| Crystal | Space group | Theory | Result | lab value |
|---|---|---|---|---|
| Ba3Pt2In | P21/c, No. 14 | r2SCAN | energy above the convex hull 38 meV/atom; cohesive energy Ec 4.06 eV/atom; density of states at the Fermi level 0.57 per eV per atom; bare Sommerfeld coefficient 7.98 mJ/(mol K²); calculated density 7.32 g cm⁻³; ΔEf with SOC -0.716 eV/atom | - |
| Mg4Pd5Au4 | I4/m, No. 87 | r2SCAN | energy above the convex hull 56 meV/atom; cohesive energy Ec 3.69 eV/atom; density of states at the Fermi level 0.33 per eV per atom; bare Sommerfeld coefficient 10.0 mJ/(mol K²); calculated density 11.21 g cm⁻³; ΔEf with SOC -0.535 eV/atom | - |
| V3CrMn4 | P4/mmm, No. 123 | r2SCAN | energy above the convex hull 0.0 meV/atom; cohesive energy Ec 3.98 eV/atom; density of states at the Fermi level 0.47 per eV per atom; bare Sommerfeld coefficient 8.80 mJ/(mol K²); calculated density 6.49 g cm⁻³ | - |
| TaCo3B2 | Imma, No. 74 | r2SCAN | energy above the convex hull 39 meV/atom; cohesive energy Ec 6.13 eV/atom; density of states at the Fermi level 0.48 per eV per atom; bare Sommerfeld coefficient 6.84 mJ/(mol K²); calculated density 10.91 g cm⁻³; ΔEf with SOC -0.381 eV/atom | - |
| HfZrCu6 | R-3, No. 148 | r2SCAN | energy above the convex hull 81 meV/atom; cohesive energy Ec 4.52 eV/atom; density of states at the Fermi level 0.68 per eV per atom; bare Sommerfeld coefficient 12.80 mJ/(mol K²); calculated density 9.54 g cm⁻³; ΔEf with SOC -0.096 eV/atom | - |
| Nb4CoP | P4/mcc | r2SCAN | energy above the convex hull 74 meV/atom; cohesive energy Ec 6.09 eV/atom; density of states at the Fermi level 0.76 per eV per atom; bare Sommerfeld coefficient 10.74 mJ/(mol K²); calculated density 8.18 g cm⁻³ | density = 8.2 g/cm³ (Nb4CoSi type, X-ray density, X-ray diffraction) |
| MgFe2Al9 | P6/mmm | r2SCAN | energy above the convex hull 60 meV/atom; cohesive energy Ec 3.71 eV/atom; density of states at the Fermi level 0.31 per eV per atom; bare Sommerfeld coefficient 8.6 mJ/(mol K²); calculated density 3.28 g cm⁻³ | - |
| CaCuSn2 | P21/m, No. 11 | r2SCAN | energy above the convex hull 20 meV/atom; cohesive energy Ec 3.52 eV/atom; density of states at the Fermi level 0.27 per eV per atom; bare Sommerfeld coefficient 2.48 mJ/(mol K²); calculated density 5.92 g cm⁻³; ΔEf with SOC -0.397 eV/atom | - |
| La3Ni2Zn2Si4 | Immm | r2SCAN | energy above the convex hull 21 meV/atom; cohesive energy Ec 4.61 eV/atom; density of states at the Fermi level 0.57 per eV per atom; bare Sommerfeld coefficient 14.9 mJ/(mol K²); calculated density 6.03 g cm⁻³ | - |
| TiV6Mo5 | Cmmm, No. 65 | r2SCAN | energy above the convex hull 24 meV/atom; cohesive energy Ec 5.17 eV/atom; density of states at the Fermi level 0.89 per eV per atom; bare Sommerfeld coefficient 25.1 mJ/(mol K²); calculated density 8.00 g cm⁻³ | - |
| NiPt3Ga | Cmcm, No. 63 | r2SCAN | energy above the convex hull 5 meV/atom; cohesive energy Ec 5.31 eV/atom; density of states at the Fermi level 0.57 per eV per atom; bare Sommerfeld coefficient 6.70 mJ/(mol K²); calculated density 16.83 g cm⁻³; ΔEf with SOC -0.376 eV/atom | - |
| FeCo2Ge2 | Pmma, No. 51 | r2SCAN | energy above the convex hull 110 meV/atom; cohesive energy Ec 4.43 eV/atom; density of states at the Fermi level 0.71 per eV per atom; bare Sommerfeld coefficient 8.40 mJ/(mol K²); calculated density 8.37 g cm⁻³ | - |
| NdCoGe2 | Cmcm | r2SCAN | energy above the convex hull 0.0 meV/atom; density of states at the Fermi level 0.39 per eV per atom; bare Sommerfeld coefficient 3.72 mJ/(mol K²); calculated density 7.82 g cm⁻³; total mag. moment w/o 4f contribution 0.00 μB per formula unit | - |
| Pt3AgZn4 | Pmmm | r2SCAN | energy above the convex hull 47 meV/atom; cohesive energy Ec 3.69 eV/atom; density of states at the Fermi level 0.25 per eV per atom; bare Sommerfeld coefficient 4.80 mJ/(mol K²); calculated density 13.68 g cm⁻³; ΔEf with SOC -0.436 eV/atom | - |
| Ba6RuAg | P-31c, No. 163 | r2SCAN | energy above the convex hull 84 meV/atom; cohesive energy Ec 2.66 eV/atom; density of states at the Fermi level 0.67 per eV per atom; bare Sommerfeld coefficient 12.64 mJ/(mol K²); calculated density 4.23 g cm⁻³ | - |
| ScZr2SnC | P4/mmm | r2SCAN | energy above the convex hull 116 meV/atom; cohesive energy Ec 5.97 eV/atom; density of states at the Fermi level 0.62 per eV per atom; bare Sommerfeld coefficient 7.25 mJ/(mol K²); calculated density 6.34 g cm⁻³; ΔEf with SOC -0.711 eV/atom | - |